DFT results

W12MoNb2Ta [Fmmm] by PBEsol => unit cell volume 1021 Å³, number of formula units Z 4
Be2ZnN2 [P4_2/nmc] by HSE06 => unit cell volume 83.80 Å³, number of atoms in the cell 10
CoSc2 [I4/mcm] by MS-B86bl => unit cell volume (Z = 4) 226.5 Å³
Cu2GeTe3 [Imm2] by PET-MAD-S 1.6 (machine-learned potential) => unit cell volume (12 atoms) 322.5 Å³, volume per atom 26.88 Å³